First-principles data

Calculations on HgZn3Se4 [Pmm2, no. 25] with r2SCAN+rVV10 yield a unit cell volume of 191.0 Å³ and a number of formula units Z of 1.
With BEEF-vdW, we obtain for In4B2As5Sb [P3m1, no. 156] a unit cell volume (Z = 1) of 308.9 Å³.
With r²SCAN, we obtain for TaNb3C2 [Pmc21, no. 26] a unit cell volume of 168.1 Å³ and a number of formula units Z of 2.
Calculations on Li5FeO4 [Pbca] with r2SCAN+U yield a unit cell volume of 763.2 Å³ and a number of formula units Z of 8.
Calculations on Ti4Fe3Pd [P4/mmm, no. 123] with GGA-PBEsol yield a unit cell volume (Z = 1) of 105.4 Å³.
With r²SCAN, we obtain for EuCdGeSe4 [Ama2, no. 40] a unit cell volume of 768.0 Å³ and a number of atoms in the cell of 28.
Calculations on zinc-blende ZnSe [F-43m] with LDA yield a unit cell volume of 173.6 Å³ and a number of atoms in the cell of 8.
Calculations on LuAl2N3 [Imm2, no. 44] with AM05 yield a unit cell volume of 146.7 Å³, a number of formula units Z of 2 and a volume per atom of 12.23 Å³.
Calculations on YAuSi [P-6m2, no. 187] with GGA-PBEsol yield a unit cell volume of 59.21 Å³ and a number of formula units Z of 1.
With r²SCAN, we obtain for BaAu3Cu2 [P6/mmm, no. 191] a unit cell volume (Z = 1) of 119.9 Å³.
With GGA-PBE, we obtain for LuMn3CoC [P6/mmm, no. 191] a unit cell volume (12 atoms) of 151.4 Å³.
Calculations on Ba2MgF6 [P-3m1, no. 164] with r²SCAN yield a unit cell volume (9 atoms) of 128.4 Å³.
Calculations on Ga4S4TeSe [Imm2, no. 44] with r²SCAN yield a unit cell volume of 509.4 Å³ and a number of formula units Z of 2.
Calculations on InGaN2 [P3m1, no. 156] with GFN1-xTB (tight binding) yield a unit cell volume of 59.91 Å³, a number of formula units Z of 1 and a volume per atom of 14.98 Å³.
With rev-vdW-DF2, we obtain for CS2 [Pa-3, no. 205] a unit cell volume of 311.9 Å³ and a number of formula units Z of 4.
With BEEF-vdW, we obtain for hcp Hf [P63/mmc] a unit cell volume of 45.00 Å³, a number of atoms in the cell of 2 and a volume per atom of 22.50 Å³.
Calculations on ordered WSe1.5S0.5 [Cm, no. 8] with PBE+D3(BJ) yield a unit cell volume (24 atoms) of 463.9 Å³.
Calculations on TiMnBe [Cmcm] with GGA-PBE yield a unit cell volume (24 atoms) of 282.7 Å³.
With HSE, we obtain for B2SbAs [P-4m2, no. 115] a unit cell volume of 188.0 Å³ and a number of formula units Z of 3.
With r²SCAN, we obtain for ScRh2F9 [P321, no. 150] a unit cell volume (Z = 1) of 149.6 Å³ and a volume per atom of 12.47 Å³.
With GGA-PBEsol, we obtain for Sn2GeSTe2 [P3m1, no. 156] a unit cell volume of 161.6 Å³, a number of atoms in the cell of 6 and a volume per atom of 26.93 Å³.
Calculations on NbVP [Pnma] with r²SCAN yield a unit cell volume of 167.3 Å³ and a number of formula units Z of 4.
With GGA-PBEsol, we obtain for TiAlIr2Co4 [Pmm2] a unit cell volume of 95.77 Å³, a number of formula units Z of 1 and a volume per atom of 11.97 Å³.
Calculations on Fe5ZrO8 [R3m] with HSE yield a unit cell volume (hexagonal axes) of 472.9 Å³, a number of formula units Z of 3 and a volume per atom of 11.26 Å³.